DFT results

crystal & symmetry & system & experimental value & theory & remark & result \\
\hline
Ga2Al2SbAs3 & P3m1 & - & - & MACE-MPA-0 (machine-learned potential) & - & lowest optical phonon at the zone centre (negative if imaginary) 45.60 cm⁻¹ \\
tetragonal LaHfTaO$_{6}$ & P4$_{2}$nm & - & - & r²SCAN+D3(BJ)-ATM & - & lowest optical phonon at the zone centre (negative if imaginary) -45.91 cm⁻¹; mean electronic relative permittivity 4.510; long-wavelength refractive index (mean over directions) 2.124; birefringence (extraordinary less ordinary index) 0.054 \\
hexagonal HfFe$_{6}$Ge$_{6}$ & P6/mmm & - & - & DFT (r2SCAN) & - & mean Bader charge (Hf) 1.55 e; mean Bader charge (Fe) 0.15 e; mean Bader charge (Ge) -0.41 e \\
rhombohedral Al$_{3}$B$_{2}$P$_{5}$ & R3m & neutral B vacancy (site 2 of 2), 30-atom simulation cell & - & DFT (r2SCAN) & doubtful: the moment doesn't fit the electron count, so bands are partly filled on this k-mesh & net spin moment of the cell 1.262 μB; largest spin moment on one atom 0.184 μB \\
V$_{4}$AlC$_{3}$ MAX phase(10$\bar{1}$0) surface & P6$_{3}$/mmc & - & - & RPBE & on (10−10), next to Al and V & barrier to splitting adsorbed N2 in RPBE 0.88 eV; barrier to splitting gaseous N2 in RPBE 0.53 eV; energy of N2's fragments side by side in RPBE -1.37 eV; transition-state energy for splitting N2 in RPBE 0.527 eV \\
RbCuMnS2 & I-4m2 & - & - & DFT (r2SCAN) & - & mean Bader basin volume (Rb) 26.4 Å³; mean Bader basin volume (Cu) 13.6 Å³; mean Bader basin volume (Mn) 12.3 Å³; mean Bader basin volume (S) 27.4 Å³ \\
trigonal Hf(HPO$_{3}$)$_{2}$ & P$\bar{3}$m1 & - & - & r²SCAN+SOC & - & valence spin splitting 0.00 meV; valence spin splitting coefficient α 0.00 eV Å; conduction spin splitting 0.00 meV; conduction spin splitting coefficient α 0.00 eV Å \\
InAl3P4 & P-43m & on the lattice of InAl3As4 & - & DFT-PBEsol & - & computed smallest direct gap 1.606 eV \\
rhombohedral Hf$_{4}$Ta$_{5}$W$_{10}$ & R3m & - & - & DFT (r2SCAN) & - & bulk modulus 231 GPa \\
Pd2AgSn & Fm-3m & - & - & DFT (r2SCAN) & - & bulk modulus 144 GPa \\
tetragonal Ga$_{4}$SnSb$_{2}$Te & I$\bar{4}$2m & hole-type charge carriers & - & r²SCAN+SOC & The undoped crystal's own electrons and holes change the coefficient by 10 μV/K or more up to 10¹⁸ per cm³ at 600 K and up to 10¹⁹ at 900 K, and the second set's often at heavier doping and lower temperature too. Those values, of which some even have their sign reversed, hang on the gap, and on giving electrons and holes the same relaxation time. r2SCAN usually makes a gap too narrow. HSE06 gives these bands a gap of 0.63 eV & highest power factor over relaxation time (300 K) 4.9 ×10¹⁰ W/(m K² s); highest power factor over relaxation time (600 K) 18 ×10¹⁰ W/(m K² s); highest power factor over relaxation time (900 K) 37 ×10¹⁰ W/(m K² s) \\
orthorhombic MnO & Cmc2$_{1}$ & - & MnO (Fm-3m): ordered moment = 5 μB (for Mn, neutron diffraction) & hybrid DFT (HSE06) & doubtful: it relaxed to a cell whose proportions differ from the given one's by over 8% & largest spin moment on one atom 4.219 μB \\